Computed values

[DFT (r2SCAN)] Y5CuIn4 (P4/mmm): E_f = -0.5 eV atom⁻¹
[DFT (r2SCAN)] Al2Ca5Si3O14 (C2/c): E_f = -3.3 eV atom⁻¹
[r2SCAN+rVV10] In2SbTe5 (C2/m): E_f = -0.2 eV atom⁻¹
[DFT (r2SCAN)] KPtP2O8 (P-3): E_f = -1.8 eV atom⁻¹